First-principles data

[PET-OMAD-S (machine-learned potential)] Zr2V3Ru [P63/mmc, #194]: volume = 16.0 Å³ per atom
[DFT (r2SCAN)] Co3Ga2Al [P4/mmm, #123]: log moment slope with log volume = 3.00, hydrostatic bulk modulus = 185 GPa
[DFT (r2SCAN)] FeB-type TiSi: formation energy = -0.80 eV per atom [lab value: formation enthalpy -159 kJ/mol]
[r2SCAN+rVV10] NaInCl3 [R3, #146]: volume = 26.7 Å³ per atom